{"compound": "Y4IrGe8", "space_group": "Pmm2, #25", "system": "193Ir nuclear gamma resonance (NGR) spectrum", "method": "r²SCAN", "Ir isomer shift relative to Ir metal [mm/s]": 0.26}
{"compound": "ZrTiMnIr", "space_group": "F-43m, #216", "system": "193Ir nuclear gamma resonance (NGR) spectrum", "method": "r²SCAN", "Ir isomer shift relative to Ir metal [mm/s]": 1.96, "quadrupole splitting ΔEQ of Ir [mm/s]": 0.00}